DFT results

[r2SCAN+rVV10] Pb(111) on a rock salt-structured CaO(110) substrate: equilibrium interfacial distance d0 = 2.69 Å
[r2SCAN+rVV10] Cu3Au(111) on Na2O(110) (antifluorite structure): equilibrium interfacial distance d0 = 2.22 Å
[r2SCAN+rVV10] Al3Sc(111) on a rock salt-structured MgO(110) substrate: equilibrium interfacial distance d0 = 2.12 Å
[r2SCAN+rVV10] Rh(111) on a Ti-ended Mn5Si3-structured Ti5Si3(0001) substrate: equilibrium interfacial distance d0 = 1.05 Å
[r2SCAN+rVV10] Re(0001) on a wolframite-structured InTaO4(010) substrate: equilibrium interfacial distance d0 = 1.92 Å
[r2SCAN+rVV10] Co(0001) on a TiO2(101) (rutile type) substrate: equilibrium interfacial distance d0 = 1.62 Å
[r2SCAN+rVV10] Ir(111) on a HfO2(210) (polar orthorhombic hafnia type) substrate: equilibrium interfacial distance d0 = 2.01 Å
[r2SCAN+rVV10] Pd(111) on a fluorite-structured PbF2(111) substrate: equilibrium interfacial distance d0 = 2.29 Å
[r2SCAN+rVV10] Pt(001) on a B-type pentoxide-structured Nb2O5(111) substrate: equilibrium interfacial distance d0 = 1.80 Å
[r2SCAN+rVV10] Cd(0001) on a rhombohedral perovskite-structured LaAlO3(10−14) substrate: equilibrium interfacial distance d0 = 2.61 Å
[r2SCAN+rVV10] Ta(110) on a wurtzite-structured BeO(10−10) substrate: equilibrium interfacial distance d0 = 2.34 Å
[r2SCAN+rVV10] Pt3Sn(111) on a monoclinic tungsten trioxide-structured WO3(010) substrate: equilibrium interfacial distance d0 = 2.09 Å
[r2SCAN+rVV10] NbN(100)/single-layer GaS: monolayer–substrate separation = 2.656 Å, contact work function = 3.177 eV, change in vacuum level upon adsorption of the 2D material = 0.746 eV
[r2SCAN+rVV10] Au(111) on a Ti-ended tetragonal perovskite-structured PbTiO3(100) substrate: equilibrium interfacial distance d0 = 2.53 Å
[r2SCAN+rVV10] K(110) on a HfO2(210) (polar orthorhombic hafnia type) substrate: equilibrium interfacial distance d0 = 1.65 Å
[r2SCAN+rVV10] Ir(001) on Sr-ended SrZrO3(010) (orthorhombic perovskite structure): equilibrium interfacial distance d0 = 2.27 Å